Ca2MgAg4Al3 (P-4m2) / DFT (r2SCAN) / quadrupole coupling size (Mg): 2.28 MHz / highest NQR line (Mg): 0.684 MHz
Cu2HfS3 (P21/m) / hybrid DFT (HSE06) / calculated layer band gap: 1.51 eV
Ti₁₃S₂₄ (P1̄, No. 2), (001) surface plane, outermost layer S (out of 4 S), subsurface half a layer of Ti, 3 S (out of 4 S), 2 Ti, 4 S, 2 Ti, 4 S and 3 Ti / DFT (r2SCAN) / tensile surface stress averaged over directions: 0.1 N/m
La₃Pd₄Ge₄ (Immm, No. 71) / DFT (r2SCAN) / volume: 20.6 Å³/atom
BaIn₂O₄ (Pnma, No. 62), at 300 K / DFT (r2SCAN) / median speed (heat carriers along the worst direction): 2.1 km/s / median lifetime (heat carriers along the worst direction): 17 ps
Zr₃TiN (C2/m, No. 12) / DFT-PBEsol / formation energy: -0.78 eV/atom
Rb₆AlSb₃ (P2₁/m, No. 11) / HSE06 + spin-orbit coupling / undoped conductivity over relaxation time (600 K): 0.00085 ×10¹⁸ per Ω m s / undoped conductivity over relaxation time (900 K): 0.026 ×10¹⁸ per Ω m s
TaRh₂ (Cmmm, No. 65), -1.6% biaxial strain in the (001) plane / DFT (r2SCAN) / lowest optical phonon at the zone centre (negative if imaginary): 87.82 cm⁻¹
Sc₅Pt₄Zn (P4/mmm, No. 123) / DFT (r2SCAN) / elastic constant (C11): 188 GPa / elastic constant (C12): 125 GPa / elastic constant (C13): 96.6 GPa / elastic constant (C33): 180 GPa / elastic constant (C44): 55.3 GPa / elastic constant (C66): 63.8 GPa
LiAuSn (P6₃/mmc, No. 194) / DFT (r2SCAN) / field gradient Vzz (Li): 0.01 ×10²¹ V/m² / field gradient Vzz (Sn): 21.5 ×10²¹ V/m² / field gradient's asymmetry (Sn): 0.00
Tb₆FeSb₂ (P6̄2m, No. 189), (0001) surface plane, outermost layer Tb₃Sb₂, subsurface Tb₃Fe / r2SCAN+rVV10 / work function: 3.27 eV
LiLa(CO₃)₂ (C2/c, No. 15), at 300 K / DFT (r2SCAN) / lattice thermal conductivity (b): 2.0 W/(m K)
VC₇S₂ (P3, No. 143) / DFT (r2SCAN) / volume: 12.5 Å³/atom
Na₃TlAs₂ (Ibam, No. 72) / r2SCAN+rVV10 / electrons per atom (filled shells, Tl 6s): 1.4 / band centre from the valence band top (filled shells, Tl 6s): -6.28 eV / electrons per atom (filled shells, Tl 6p): 1.6 / electrons per atom (filled shells, As 4s): 1.7 / band centre from the valence band top (filled shells, As 4s): -9.34 eV / electrons per atom (filled shells, As 4p): 4.2
Li₂MnCl₅ (Cm, No. 8) / r2SCAN+U / mean Bader charge (Li): 0.91 e / mean Bader charge (Mn): 1.58 e / mean Bader charge (Cl): -0.68 e
Nb₅W₃ (P4/mmm, No. 123) / DFT (r2SCAN) / resistivity times mean free path along worst axis: 10.8 ×10⁻¹⁶ Ω m²